Computed values

| crystal | space group | method | result |
|---|---|---|---|
| C10H12MnN6O2Se2 | P21/c | r2SCAN+rVV10 | EFG Vzz (Mn) -2.51 ×10²¹ V/m²; (Vxx − Vyy)/Vzz at the Mn site 0.49; Mn quadrupolar coupling magnitude 20.0 MHz; max. NQR freq. (Mn) 5.77 MHz; EFG Vzz (O) -13.6 ×10²¹ V/m²; (Vxx − Vyy)/Vzz at the O site 0.69 |
| PtAu3Ga2 | P4/mmm | r2SCAN meta-GGA | theoretical density 15.67 g/cm³; formation energy with respect to competing phases 139 meV atom⁻¹; atomisation energy per atom 3.76 eV per atom; Fermi-level density of states 0.29 per eV per atom |
| YHgPb2 | P4/mmm | r2SCAN meta-GGA | resistivity × MFP, worst axis 14.1 ×10⁻¹⁶ Ω m² |
| Zr8C2O | C2/m | r2SCAN meta-GGA | spectral reflectance R(λ) at 450 nm 48 %; spectral reflectance R(λ) at 550 nm 50 %; spectral reflectance R(λ) at 633 nm 49 %; spectral reflectance R(λ) at 650 nm 50 % |
| Rb2BaCd2O4 | C2/m | r2SCAN meta-GGA | lowest zone-centre optic mode frequency (negative when imaginary) 57.69 1/cm; average electronic part of the relative permittivity 3.529; long-wavelength index of refraction (isotropic average) 1.879 |
| SrZn4Ga3 | P4/mmm | r2SCAN meta-GGA | bare Drude plasma energy 5.88 eV; smallest principal value of unscreened ħω_p 4.91 eV; lowest plasmon energy 12.46 eV; plasmonic quality factor −ε1/ε2 at 633 nm 0.02; total solar absorptance of an opaque surface 35 %; T_vis of a 10 nm film 24 % |
| Rb2CdZn3F12 | R-3m | r2SCAN meta-GGA | V/N 15.4 Å³/atom |
| Sc8P3NSe4 | R-3m | r2SCAN meta-GGA | ε″ (interband, 0.5 eV) 20; ε″ (interband, 0.75 eV) 9.9; ε″ (interband, 1 eV) 5.5; ε″ (interband, 1.25 eV) 5.2; ε″ (interband, 1.5 eV) 5.0; ε″ (interband, 2 eV) 6.2 |
| InAlS3 | P61 | G₀W₀@r2SCAN, before the exciton | one-shot GW bandgap before subtracting the exciton binding energy 3.91 eV |
| BaHI(001) on a SnSe(010) (Cmcm) substrate | - | r2SCAN+rVV10 with HSE06 band edges | hole barrier from the film into the substrate -1.73 eV; electron barrier from the substrate into the film 1.27 eV |
| C4H4CuN2O4Re | P21/c | r2SCAN+rVV10 | calculated energy gap 1.21 eV |
| Cr3C2 | Pnma | PBE0 | local spin moment on Cr 2.35 μ_B; local spin moment on C 0.21 μ_B |